Calculated properties

- P63/mmc MoSe2(0001) on Fm-3m SnF3(110): r2SCAN+rVV10 ideal work of separation (W_sep) 0.20 J/m², closest atomic contact across the interface 3.10 Å, interfacial dipole energy -0.09 eV
- FeNi14Ge (Amm2, No. 38): DFT-HSE06 theoretical band gap Eg 0.00 eV
- Y2Zn15Al2 (R-3m): phonons alone in r2SCAN, at 300 K electron mean free path λ at 300 K (r2SCAN) 16.0 nm
- Zn2MoO4(TeO3) (P2_1, No. 4): BLYP a-axis length 5.255 Å, lattice parameter b 8.982 Å, lattice constant c 7.506 Å, lattice angle β 100.77 °
- Ag2BeGeSe4 (I-4, No. 82): DFT-r2SCAN powder d_eff 68.7 pm/V, largest second-harmonic generation d coefficient for all-parallel polarisations 93.9 pm/V, Miller coefficient 0.197 pm/V
- LaRuSi (P4/nmm, No. 129): DFT-r2SCAN ΔHf -0.85 eV/atom
- NiPtGa2 (C2/m): DFT-r2SCAN ħω_p (intraband, unscreened) 5.03 eV, smallest principal Drude plasma energy ħω_p 4.75 eV, energy of the lowest-lying plasmon 14.73 eV, negative of the ratio of the real to the imaginary part of the permittivity at 633 nm 0.16, solar-weighted absorptance of an optically thick sample 41 %, T_vis of a 10 nm film 30 %
- La4AgGeN (Cmcm, No. 63): DFT-r2SCAN stiffness matrix element C11 103 GPa, stiffness matrix element C12 47.8 GPa, stiffness matrix element C13 36.3 GPa, stiffness matrix element C22 105 GPa, stiffness matrix element C23 45.6 GPa, stiffness matrix element C33 103 GPa